At the r2SCAN meta-GGA level, Pd2PtAl3 [P4/mmm] shows an E_form of -0.93 eV atom⁻¹.
According to r2SCAN meta-GGA, RbZn4(BO3)3 [P2/c] has an electron effective mass along an axis tilted 8 degrees from [101] of 0.53 mₑ and a conduction-band effective mass normal to that direction of 0.46 mₑ.